Calculated properties

* FrKHfO3 in Cmcm: r2SCAN meta-GGA conduction-band effective mass 0.40 m_e